DFT results

compound  symmetry  theory  result
low cristobalite (SiO2)  -  WC  unit-cell volume (12 atoms) 154.5 Å³
orthorhombic BaSc4S6  Cmcm, no. 63  r2SCAN  unit-cell volume (44 atoms) 919.2 Å³; volume per atom 20.89 Å³
tetragonal CaIn2As  P4/mmm, no. 123  r2SCAN  unit-cell volume (4 atoms) 98.90 Å³
rock salt NaBr  -  r2SCAN  unit-cell volume (Z = 4) 211.0 Å³
triclinic Na4Fe3AlO8  P1, no. 1  r2SCAN+U  unit-cell volume 212.3 Å³; number of formula units Z 1; volume per atom 13.27 Å³
C12H12BN8Tl  P-1  r2SCAN+rVV10  unit-cell volume (Z = 2) 693.6 Å³
orthorhombic WRe2B  Cmcm, no. 63  r2SCAN  unit-cell volume (Z = 4) 201.3 Å³
tetragonal InAl4Sb5  I-4m2, no. 119  HSE06  unit-cell volume (20 atoms) 608.2 Å³
HgCd3Zn2Te2Se4  Pm  r2SCAN+rVV10  unit-cell volume 339.1 Å³; number of formula units Z 1; volume per atom 28.26 Å³
Hf2Pd2LiAg  Amm2  PBEsol  unit-cell volume (Z = 2) 202.0 Å³
zinc blende SnGe  -  LDA  unit-cell volume 218.0 Å³; number of formula units Z 4; volume per atom 27.25 Å³
rhombohedral Ca4RuO6  R-3c, no. 167  r2SCAN  unit-cell volume (hexagonal axes, Z = 6) 838.2 Å³
hexagonal LaLuO3  P-6m2, no. 187  optB88-vdW  unit-cell volume 100.7 Å³; number of formula units Z 1
rhombohedral CeB8  R-3m, no. 166  PBE  unit-cell volume (hexagonal axes) 221.4 Å³; number of atoms in the cell 27; volume per atom 8.200 Å³
Ni3Sn2Bi2  C2/m  r2SCAN  unit-cell volume (14 atoms) 270.1 Å³; volume per atom 19.29 Å³
tetragonal WCo3Cu2  P4/mmm, no. 123  PBEsol  unit-cell volume 69.20 Å³; number of atoms in the cell 6; volume per atom 11.53 Å³
Hg6S3SeTe2  Cm  Stillinger-Weber (force field)  unit-cell volume 676.9 Å³; number of formula units Z 2
monoclinic HgSc2SiO6  C2/c, no. 15  r2SCAN+rVV10  unit-cell volume 482.8 Å³; number of formula units Z 4
trigonal POF3  P-3m1, no. 164  PBE+D3  unit-cell volume (Z = 2) 158.0 Å³; volume per atom 15.80 Å³
orthorhombic CoNiGaHg  Pmmm, no. 47  r2SCAN  unit-cell volume 53.81 Å³; number of atoms in the cell 4
tetragonal Ge2STe  P4/mmm, no. 123  revTPSS  unit-cell volume 92.73 Å³; number of formula units Z 1
tetragonal LiAlGeO4  I-4, no. 82  PET-MAD-S 1.6 (machine-learned potential)  unit-cell volume (14 atoms) 169.6 Å³
YGa3Al2N6  C222  PBEsol  unit-cell volume (Z = 2) 288.1 Å³; volume per atom 12.00 Å³
orthorhombic VPd2Cu  Cmmm, no. 65  r2SCAN  unit-cell volume (8 atoms) 109.0 Å³